Computed values

| compound | space group | theory | calculated band gap [eV] |
|---|---|---|---|
| GdSnI8O23Cl | P1 | DFT-HSE06 | 3.88 |
| LaCdPS | R-3m | optB88-vdW | 0.57 |
| Ge5F12 | P2_1/c | DFT-HSE06 | 5.83 |
| Ag2PdF4 | I4/mmm | DFT-r2SCAN | 1.94 |
| Li3CuCl6 | R3 | BEEF-vdW | 0.47 |
| (NH3)2·H2O | P21/c | DFT-HSE06 | 6.29 |
| Ga7P2Bi4Sb | R3m | DFT (LDA) | 0.00 |
| FePd2Au2 | I4/mmm | DFT-HSE06 | 0.00 |